First-principles data

Q: What does r2SCAN+rVV10 give for the (10-2) face of Sr7Ge5N4 (space group P21/m, No. 11)?
A: The specific surface energy is 0.97 J/m^2.

Q: What does PET-OMat-S (machine-learned potential) give for ordered TiSi0.5Ge0.5 (space group Pmmm, No. 47) (under +4.5% shear between [001] and [100])?
A: The strain energy per atom is 4.657 meV atom⁻¹ and the τ is 2.262 GPa.

Q: What does r2SCAN+U give for Mg31NiO32 (space group Pm-3m)?
A: The mean Mg Bader volume is 4.4 Å³, the mean Ni Bader volume is 8.7 Å³ and the mean O Bader volume is 14.0 Å³.

Q: What does r2SCAN+U+rVV10 give for CuMn3Cl8 (space group C2/m)?
A: The critical temperature for antiferromagnetic order is 35 K, the mean-field ordering temperature is 63 K and the θ_CW is -0.95 K.